Computed values

r²SCAN shifted to the HSE06 gap gives PaCuSrS$_4$ [P2$_1$/m, monoclinic] a calculated onset above band gap of 0.08 eV, an onset of direct absorption at 10 per μm of 1.59 eV, a direct absorption at 589 nm of 26 per μm and an efficiency of an ideal solar cell 0.5 μm thick by direct absorption of 31.0 %.
DFT-r2SCAN gives Ca2InTaO6 [P21/c] (at 300 K) a median free path (heat carriers) of 37 nm, a median speed (heat carriers) of 3.2 km/s and a median lifetime (heat carriers) of 8.5 ps.
DFT-r2SCAN gives Pd$_4$SbAs [Cmc2$_1$, orthorhombic] a reflectance (450 nm) of 53 %, a reflectance (550 nm) of 56 %, a reflectance (633 nm) of 59 % and a reflectance (650 nm) of 60 %.
rVV10 predicts that PtV$_3$S$_3$Se$_5$ [P3m1, trigonal] (cell parameters taken from Sn$_3$PtS$_3$Se$_5$) has a density of states within about 0.4 eV of the Fermi level of 0.815 states/eV per atom, a spin polarisation near the Fermi level of 76.39 % and a largest spin moment on one atom of 1.516 μB.